DFT results

## TiIr2Cu [P4/mmm]
DFT (r2SCAN) results
CIE L*: 84
CIE a*: -2
colour coordinate b*: -2
C*_ab: 3